DFT results

Formula	Symmetry	Case	Theory	Remark	Result
ZnIn6Ga3	P2_1/c, #14	-	DFT-r2SCAN	-	plasma frequency 5.34 eV; rms Fermi velocity 8.27 ×10⁵ m/s; resistivity times mean free path 15.3 ×10⁻¹⁶ Ω m²; lowest plasma frequency 5.05 eV; highest plasma frequency 5.72 eV; resistivity times mean free path along best axis 13.6 ×10⁻¹⁶ Ω m²
Ti5MnSb2	I4/mcm, #140	(110)-oriented surface	DFT-r2SCAN	-	work function 4.10 eV
Ga2CrVO6	R3, #146	-	r2SCAN+U	-	shear modulus 76.2 GPa; Young's modulus 206 GPa; Poisson ratio 0.35; density 5.70 g/cm³; hydrostatic bulk modulus 228 GPa; universal anisotropy index 1.1
La4SbTe7	P-4m2, #115	point defect Va_La⁰ (next to 9 Te), 24-atom cell, from the pure elements	rMS-RPBEl	doubtful: it includes the strain energy of another functional's geometry	formation energy 5.69 eV
δ-Pd2Al3	P-3m1, #164	-	SG4	-	lowest optical phonon at the zone centre (negative if imaginary) 150.0 cm⁻¹
Ag3Sn	I4/mmm	-	PBEsol+SOC	-	plasma energy (a) 7.2 eV; plasma energy (c) 6.1 eV
Li3Tl2Br5	C2/m, #12	-	r2SCAN+rVV10	-	electron effective mass 0.64 electron masses
BaInAlTe4	I222, #23	-	r2SCAN+rVV10	-	shear modulus 16 GPa; Young's modulus 40 GPa
YWN3	Pmc2_1, #26	(010)-oriented surface, 17.7 Å film	HISS	-	computed band gap 2.72 eV
Na5TaS4Cl2	Amm2, #38	-	r2SCAN+rVV10	-	computed least direct gap with spin-orbit coupling 3.00 eV
SrAuAl2Ge	I4mm, #107	at 1 GPa	mBEEF	-	computed band gap 0.00 eV
ZrNiAuAl	P-6m2, #187	-	DFT-HSE06	doubtful: it includes the strain energy of another functional's geometry	formation energy -0.64 eV per atom